First-principles data

When fluorite CdF₂ is calculated with PBE, the unit-cell volume (Z = 4) is 165.6 Å³.
We ran r²SCAN+rVV10 on LaCrC (P4/nmm) and found that its unit-cell volume is 105.5 Å³, its number of formula units Z is 2 and its volume per atom is 17.58 Å³.
We ran PBEsol on Hf3Zr5C4S2O2 (Pm) and found that its unit-cell volume is 216.5 Å³ and its number of formula units Z is 1.
When Cr₄CN₃ (Pmmm, no. 47) is calculated with PBEsol, the unit-cell volume is 66.59 Å³ and the number of atoms in the cell is 8.